Within r²SCAN+rVV10, the gold chromium telluride AuCrTe4 in P2/m, no. 10 is found to have an Au 5d PDOS at E_F (states/eV/Au atom) of 0.040, a Cr 3d PDOS at E_F (states/eV/Cr atom) of 0.069, a Te 5s PDOS at E_F (states/eV/Te atom) of 0.004 and a Te 5p PDOS at E_F (states/eV/Te atom) of 0.068.
Within r²SCAN+rVV10, the europium gallium arsenide Eu3Ga2As4 in C2/c, no. 15 is found to have a Eu 5d PDOS at E_F (states/eV/Eu atom) of 0.078, a Eu 4f PDOS at E_F (states/eV/Eu atom) of 0.067, a Ga 4s PDOS at E_F (states/eV/Ga atom) of 0.024, a Ga 4p PDOS at E_F (states/eV/Ga atom) of 0.012, an As 4s PDOS at E_F (states/eV/As atom) of 0.002 and an As 4p PDOS at E_F (states/eV/As atom) of 0.020.
Within DFT-r2SCAN, the nickel copper antimonide Ni2CuSb in I4/mmm, no. 139 is found to have a Ni 3d PDOS at E_F (states/eV/Ni atom) of 0.54, a Cu 3d PDOS at E_F (states/eV/Cu atom) of 0.12, a Sb 5s PDOS at E_F (states/eV/Sb atom) of 0.058 and a Sb 5p PDOS at E_F (states/eV/Sb atom) of 0.37.
intermetallic La8NiGa2 in C2/m, no. 12 was studied in DFT-r2SCAN, where its La 5d PDOS at E_F (states/eV/La atom) equals 0.78, its La 4f PDOS at E_F (states/eV/La atom) equals 0.096, its Ni 3d PDOS at E_F (states/eV/Ni atom) equals 0.43, its Ga 4s PDOS at E_F (states/eV/Ga atom) equals 0.023 and its Ga 4p PDOS at E_F (states/eV/Ga atom) equals 0.23.
intermetallic YMnAl in Imma, no. 74 was studied in DFT-r2SCAN, where its Y 4d PDOS at E_F (states/eV/Y atom) equals 0.90, its Mn 3d PDOS at E_F (states/eV/Mn atom) equals 0.62 and its Al 3p PDOS at E_F (states/eV/Al atom) equals 0.39.
the lanthanum manganese carbide La3MnC3 in Cmcm, no. 63 was studied in DFT-r2SCAN, where its La 5d PDOS at E_F (states/eV/La atom) equals 0.55, its La 4f PDOS at E_F (states/eV/La atom) equals 0.063, its Mn 3d PDOS at E_F (states/eV/Mn atom) equals 0.61 and its C 2p PDOS at E_F (states/eV/C atom) equals 0.15.
Within DFT-r2SCAN, the yttrium scandium titanium germanide YScTi2Ge2 in P4mm, no. 99 is found to have an Y 4d PDOS at E_F (states/eV/Y atom) of 0.36, a Sc 3d PDOS at E_F (states/eV/Sc atom) of 0.51, a Ti 3d PDOS at E_F (states/eV/Ti atom) of 0.41, a Ge 4s PDOS at E_F (states/eV/Ge atom) of 0.002 and a Ge 4p PDOS at E_F (states/eV/Ge atom) of 0.051.
the titanium manganese aluminum boride Ti2Mn5AlB2 in P4/mbm, no. 127 was studied in DFT-r2SCAN, where its Ti 3d PDOS at E_F (states/eV/Ti atom) equals 0.68, its Mn 3d PDOS at E_F (states/eV/Mn atom) equals 0.65, its Al 3p PDOS at E_F (states/eV/Al atom) equals 0.063 and its B 2p PDOS at E_F (states/eV/B atom) equals 0.080.
intermetallic Ba3Ag3Sn in C2/m, no. 12 was studied in DFT-r2SCAN, where its Ba 5d PDOS at E_F (states/eV/Ba atom) equals 0.59, its Ag 4d PDOS at E_F (states/eV/Ag atom) equals 0.027, its Sn 5s PDOS at E_F (states/eV/Sn atom) equals 0.022 and its Sn 5p PDOS at E_F (states/eV/Sn atom) equals 0.60.
Within DFT-r2SCAN, intermetallic Ti6Ni5Pd in C2/m, no. 12 is found to have a Ti 3d PDOS at E_F (states/eV/Ti atom) of 0.84, a Ni 3d PDOS at E_F (states/eV/Ni atom) of 0.42 and a Pd 4d PDOS at E_F (states/eV/Pd atom) of 0.22.
Within DFT-r2SCAN, Pd5S2 in C2/c is found to have a Pd 4d PDOS at E_F (states/eV/Pd atom) of 0.46 and a S 3p PDOS at E_F (states/eV/S atom) of 0.52.
intermetallic Ti3CrNi12 in P4/mmm, no. 123 was studied in DFT-r2SCAN, where its Ti 3d PDOS at E_F (states/eV/Ti atom) equals 0.24, its Cr 3d PDOS at E_F (states/eV/Cr atom) equals 3.03 and its Ni 3d PDOS at E_F (states/eV/Ni atom) equals 0.39.
Within DFT-r2SCAN, Sc5Ni2Cu in I4/mcm is found to have a Sc 3d PDOS at E_F (states/eV/Sc atom) of 1.03, a Ni 3d PDOS at E_F (states/eV/Ni atom) of 0.30 and a Cu 3d PDOS at E_F (states/eV/Cu atom) of 0.091.
Within DFT-r2SCAN, Zr5Ru4In in P4/mmm is found to have a Zr 4d PDOS at E_F (states/eV/Zr atom) of 0.35, a Ru 4d PDOS at E_F (states/eV/Ru atom) of 0.20, an In 5s PDOS at E_F (states/eV/In atom) of 0.023 and an In 5p PDOS at E_F (states/eV/In atom) of 0.20.
the praseodymium nickel phosphide Pr2Ni7P4 in Pmn21, no. 31 was studied in DFT-r2SCAN, where its Pr 5d PDOS at E_F (states/eV/Pr atom) equals 0.53, its Ni 3d PDOS at E_F (states/eV/Ni atom) equals 0.58 and its P 3p PDOS at E_F (states/eV/P atom) equals 0.30.
Within DFT-r2SCAN, TiTa5W4 in P4/mmm is found to have a Ti 3d PDOS at E_F (states/eV/Ti atom) of 1.21, a Ta 5d PDOS at E_F (states/eV/Ta atom) of 0.65 and a W 5d PDOS at E_F (states/eV/W atom) of 0.78.
Sr2Au6InAl in C2/m was studied in DFT-r2SCAN, where its Sr 4d PDOS at E_F (states/eV/Sr atom) equals 0.44, its Au 5d PDOS at E_F (states/eV/Au atom) equals 0.095, its In 5s PDOS at E_F (states/eV/In atom) equals 0.058, its In 5p PDOS at E_F (states/eV/In atom) equals 0.83 and its Al 3p PDOS at E_F (states/eV/Al atom) equals 0.69.
intermetallic MoRu6Ga5 in Immm, no. 71 was studied in DFT-r2SCAN, where its Mo 4d PDOS at E_F (states/eV/Mo atom) equals 0.17, its Ru 4d PDOS at E_F (states/eV/Ru atom) equals 0.48, its Ga 4s PDOS at E_F (states/eV/Ga atom) equals 0.008 and its Ga 4p PDOS at E_F (states/eV/Ga atom) equals 0.069.
Within DFT-r2SCAN, WCo2RuP4 in P-6m2 is found to have a W 5d PDOS at E_F (states/eV/W atom) of 0.15, a Co 3d PDOS at E_F (states/eV/Co atom) of 0.62, a Ru 4d PDOS at E_F (states/eV/Ru atom) of 0.72 and a P 3p PDOS at E_F (states/eV/P atom) of 0.20.
the uranium platinum germanide UPtGe in Imm2, no. 44 was studied in DFT-r2SCAN, where its U 6d PDOS at E_F (states/eV/U atom) equals 0.32, its U 5f PDOS at E_F (states/eV/U atom) equals 0.77, its Pt 5d PDOS at E_F (states/eV/Pt atom) equals 0.11, its Ge 4s PDOS at E_F (states/eV/Ge atom) equals 0.014 and its Ge 4p PDOS at E_F (states/eV/Ge atom) equals 0.13.
AcAsO in Cmcm, no. 63 was studied in DFT-r2SCAN, where its Ac 6d PDOS at E_F (states/eV/Ac atom) equals 0.058, its Ac 5f PDOS at E_F (states/eV/Ac atom) equals 0.039, its As 4s PDOS at E_F (states/eV/As atom) equals 0.020, its As 4p PDOS at E_F (states/eV/As atom) equals 0.36 and its O 2p PDOS at E_F (states/eV/O atom) equals 0.023.
Within DFT-r2SCAN, intermetallic Sc3Au2In in P4/mmm, no. 123 is found to have a Sc 3d PDOS at E_F (states/eV/Sc atom) of 1.00, an Au 5d PDOS at E_F (states/eV/Au atom) of 0.098, an In 5s PDOS at E_F (states/eV/In atom) of 0.023 and an In 5p PDOS at E_F (states/eV/In atom) of 0.22.
Within DFT-r2SCAN, the lanthanum cobalt rhodium nitride La2CoRhN in P4/mmm, no. 123 is found to have a La 5d PDOS at E_F (states/eV/La atom) of 0.18, a La 4f PDOS at E_F (states/eV/La atom) of 0.030, a Co 3d PDOS at E_F (states/eV/Co atom) of 0.72, a Rh 4d PDOS at E_F (states/eV/Rh atom) of 0.34 and a N 2p PDOS at E_F (states/eV/N atom) of 0.084.
the cesium rhodium arsenide CsRh2As2 in I4/mmm, no. 139 was studied in DFT-r2SCAN, where its Rh 4d PDOS at E_F (states/eV/Rh atom) equals 0.33, its As 4s PDOS at E_F (states/eV/As atom) equals 0.006 and its As 4p PDOS at E_F (states/eV/As atom) equals 0.31.